At the DFT-HSE06 level, orthorhombic AuAsF₇ (space group Imma) shows a calculated minimum direct energy gap of 2.73 eV and a calculated electronic band gap E_g with SOC included of 2.38 eV.